{"compound": "AgLi2SbS4", "space_group": "I-42m", "system": "lattice parameters set to Li2AgAsS4 values", "method": "DFT (r2SCAN)", "lowest optical phonon at the zone centre (negative if imaginary) [cm⁻¹]": 44.18, "mean electronic relative permittivity": 5.633, "long-wavelength refractive index (mean over directions)": 2.373}
{"compound": "OsY2LiO6", "space_group": "P2_1/c", "system": "recoil-free γ-ray resonance absorption by osmium-189", "method": "DFT (r2SCAN)", "isomer shift against a source of ¹⁸⁹Ir (Os) [mm/s]": -0.22}
{"compound": "V4Ba2Te3O18", "space_group": "C2/c", "method": "DFT (r2SCAN)", "remark": "without LO-TO splitting", "highest zone-center phonon frequency [cm-1]": 972}
{"compound": "SnGaMn6C2", "space_group": "P4/mmm", "method": "DFT (r2SCAN)", "shear modulus [GPa]": 65.0, "Young's modulus [GPa]": 161, "Poisson ratio": 0.24, "density [g/cm³]": 6.74, "hydrostatic bulk modulus [GPa]": 104, "universal anisotropy index": 0.53}